Calculated properties

compound, symmetry, method, remark, result
KLaTi2O6, I-42m, PET-OMat-S (machine-learned potential), -, volume of the unit cell 243.0 Å³; number of formula units Z 2
Zn2STe, P3m1, Stillinger-Weber (force field), -, volume of the unit cell 97.11 Å³; number of formula units Z 1; volume per atom 24.28 Å³
ordered GaAs0.25P0.75, "I-42m, no. 121", SevenNet-0 (machine-learned potential), -, volume of the unit cell (16 atoms) 343.9 Å³
ZrNbCrN3, "Imm2, no. 44", PET-OMat-S (machine-learned potential), -, volume of the unit cell 129.4 Å³; number of formula units Z 2
Cu2Al3, "P-3m1, no. 164", LDA, -, volume of the unit cell 70.97 Å³; number of atoms in the cell 5; volume per atom 14.19 Å³
Cd2ZnSTe2, "Imm2, no. 44", PET-OMAD-S (machine-learned potential), -, volume of the unit cell (Z = 2) 344.3 Å³
Ta2Nb2AsBi3, "Pmm2, no. 25", HSEsol, -, volume of the unit cell (8 atoms) 166.1 Å³
CoPt, "P-3m1, no. 164", EAM (force field), -, volume of the unit cell (4 atoms) 52.13 Å³
Si2SSe3, Cm, PET-OMAD-S+D3(BJ) (machine-learned potential), doubtful: it relaxed to a cell whose proportions differ from the given one's by over 8%, volume of the unit cell 290.0 Å³; number of atoms in the cell 12
SnSi5Ge5C, Cm, revPBE, -, volume of the unit cell (Z = 2) 516.4 Å³; volume per atom 21.52 Å³
AgCu2SbTe4, "I-42m, no. 121", HSEsol, -, volume of the unit cell (Z = 2) 457.6 Å³
Pb3SnS3Se, "R3m, no. 160", r²SCAN, -, "volume of the unit cell (hexagonal axes, 24 atoms) 643.2 Å³"